| formula | space group | theory | unit cell volume (22 atoms) [Å³] |
|---|---|---|---|
| CaNi₂Pd₂Ga₆ | Amm2, #38 | HISS | 345.1 |